Simulation summary

When cubic SrTiO3 (geometry optimized with r2SCAN) is calculated with RPA (remark: from hcp Ti), the formation enthalpy is -3.40 eV/atom. Experiment gives it a formation enthalpy of -1670.7 kJ/mol (cubic, 298 K). We ran GGA-PBEsol on IrPt3 (Pmmm) and found that its ρ(300 K) is 13.2 μΩ cm. We ran r²SCAN on orthorhombic YPdAg (Cmcm, #63) and found that its electronic DOS at the Fermi energy is 0.49 per eV per atom. We ran r²SCAN+rVV10 on hexagonal Ba4OI6 (P6_3mc, #186) and found that its phonon cut-off frequency ν_max is 318 cm-1, its highest LO phonon frequency at Γ is 318 cm-1, its ⟨ωph⟩ is 94 cm-1, its Debye temperature from the mean phonon frequency is 180 K, its largest phonon band gap is 145 cm-1 and its zero-point vibrational energy is 17.4 meV atom⁻¹.